[HSE06] B4 zinc oxide, nitrogen-hydrogen pair (N(O)–Hᵢ) (remark: N_O–H_i(+4) may not be converged): metastable (+3/+4) level relative to the valence band maximum = 0.06 eV, metastable (+3/+4) level's depth below the conduction band minimum = 2.47 eV